Computed values

compound	space group	method	Vzz(I) [×10²¹ V/m²]	EFG asymmetry parameter η at the I site	magnitude of CQ(I) [MHz]	highest I NQR frequency [MHz]	Vzz(Br) [×10²¹ V/m²]	EFG asymmetry parameter η at the Br site
NbFr2I2Br4	I4/mmm	r2SCAN+rVV10	28.7	0.41	477	139	18.1	0.55